Crystal & Symmetry & System & Theory & Remark & Result \\
\hline
I-42d ZnGeAs2(101) on I-42d CdSiAs2(101), fit 2 & - & - & r2SCAN+rVV10 with dielectric-dependent hybrid r2SCAN band edges & not checked against measurements & valence band discontinuity ΔE_v (positive if higher in ZnGeAs₂) 0.31 eV; conduction band discontinuity ΔE_c (positive if higher in ZnGeAs₂) -0.25 eV \\
monoclinic SrCa₅Se₆ & C2/m, no. 12 & - & PET-OMat-S (machine-learned potential) & without LO-TO splitting & ω_max(Γ) 235 cm⁻¹ \\
tetragonal BaPd₄Si₄ & I4/m, no. 87 & - & DFT-r2SCAN & - & 5p orbital population per Ba atom (occupied states) 6.0; band center ε_5p − E_F of occupied Ba states -14.26 eV; 4d orbital population per Pd atom (occupied states) 9.3; band center ε_4d − E_F of occupied Pd states -4.52 eV; 3p orbital population per Si atom (occupied states) 2.9; band center ε_3p − E_F of occupied Si states -4.40 eV \\
orthorhombic Au₈Zn₃Ga₂ & Cmmm, no. 65 & - & DFT-r2SCAN & - & atomic volume 17.8 Å³ per atom \\
PrVO4 & P21/c & - & DFT-r2SCAN & - & formation enthalpy -3.21 eV per atom \\
tetragonal Be₄Te₃Se & P4̄m2, no. 115 & (001) slab, half a plane of Be termination above Te, Be, Te, Be and Se, from the bulk band edges & DFT-HSE06 & - & surface electron affinity (EA) 2.84 eV \\
monoclinic Li₄Ba₃Bi₄ & C2/m, no. 12 & germanium-for-bismuth substitution (6-fold site), on 1 of 12 sublattice sites & MACE-MPA-0 (machine-learned potential) & - & substitution energy 1.45 eV \\
CuMgCoF6 & C2/c & - & r2SCAN+U shifted to the HSE06 gap & - & refractive index in the long-wavelength limit 1.50; high-frequency dielectric constant 2.26; n(589 nm) 1.52; static electronic birefringence 0.023; birefringence at a wavelength of 589 nm 0.023; ν_d 43 \\